DFT results

rhombohedral PbRaF6 (space group R-3, No. 148) | r²SCAN, from the elastic constants | polycrystalline longitudinal sound velocity 3.09 km s⁻¹ | polycrystalline transverse sound velocity 1.76 km s⁻¹ | Debye temperature θD calculated from elastic constants 227 K